| Crystal | Symmetry | measured | Theory | 298.15 K entropy [J/(mol K)] |
|---|---|---|---|---|
| ZrSiC2 | P63mc | - | PBEsol | 63.48 |
| Ba4SSe3 | P4/mmm | - | r2SCAN | 353.36 |
| ordered AlAs0.5Sb0.5 | R3m | - | r2SCAN | 58.54 |
| Cs2HgSnTe4 | I-42m | - | PBEsol | 426.32 |
| δ1-MoN | - | - | PBEsol | 37.36 |
| NaAlSi | P4/nmm | - | PET-OMAD-S (machine-learned potential) | 85.92 |
| anatase (TiO2) | - | standard entropy 49.92 J/(mol K) (anatase, 298 K) | r2SCAN | 49.68 |
| CaAgSb | P63mc | - | PBEsol | 123.48 |
| SrZrN2 | R-3m | - | PBEsol | 87.60 |
| B2CSe | I-42d | - | PBEsol | 41.80 |
| W2IrRh | P4/mmm | - | r2SCAN | 138.96 |
| cadmoselite (CdSe) | - | standard entropy 83.3 J/(mol K) (hexagonal, 298 K) | PBEsol | 86.56 |